Task: estimate the r²SCAN result for Cs2 F3 O8 Rb3 Sr2 Ta2 (C2, No. 5).
Answer: net moment per formula unit 0.00 μB

Q: What does GGA-PBEsol give for full-Heusler MnNi2Ge?
A: The net moment per formula unit is 3.84 μB.

Q: What does GGA-PBE give for FePd (R-3m)?
A: The net moment per formula unit is 3.22 μB.

Q: What does vdW-DF-cx give for BaMnNiSb2 (F222) (remark: another spin order may be lower)?
A: The net moment per formula unit is 3.30 μB.